DFT results

PET-OMat-S (machine-learned potential) gives shandite-type Ni3In2S2 a conventional cell volume (hexagonal axes) of 344.6 Å³ and a number of atoms in the cell of 21.
r²SCAN predicts that Sr4SbAs3H4 (space group Cm, no. 8) has a conventional cell volume of 562.8 Å³ and a number of formula units Z of 2.
LDA predicts that Zn3PI3 (space group Pm) has a conventional cell volume (Z = 1) of 193.5 Å³ and a volume per atom of 27.64 Å³.
r²SCAN gives Ni5ZnAl2 (space group Pmm2, no. 25) a conventional cell volume (8 atoms) of 90.64 Å³.
r2SCAN+U predicts that LiAlCr4O6 (space group C222) has a conventional cell volume of 267.1 Å³ and a number of formula units Z of 2.
r²SCAN gives ZrFe5Si3 (space group P21/m) a conventional cell volume (18 atoms) of 230.6 Å³.
r²SCAN gives LaZnSn2 (space group P4/nmm, no. 129) a conventional cell volume (Z = 2) of 208.0 Å³.
LDA gives L11 CuNi (space group R-3m) a conventional cell volume (hexagonal axes, Z = 3) of 62.99 Å³.
r²SCAN predicts that RbAuF2 (space group P63/mmc) has a conventional cell volume (8 atoms) of 206.6 Å³.
r2SCAN+D3(BJ) gives LaZnAs (space group P63/mmc) a conventional cell volume (6 atoms) of 132.4 Å³.
r²SCAN gives Cu2HgGeS2Te2 (space group C2, no. 5) a conventional cell volume of 384.2 Å³, a number of atoms in the cell of 16 and a volume per atom of 24.01 Å³.
r²SCAN predicts that Li6MgU2O7N2 (space group C2/m) has a conventional cell volume (36 atoms) of 368.6 Å³.